crystal, symmetry, functional, result
trigonal RaBa3Ta2O9, "P321, no. 150", DFT (r2SCAN), unit cell volume 254.1 Å³; number of formula units Z 1
ZnO, F-43m, DFT (r2SCAN), cell volume (8 atoms) 94.40 Å³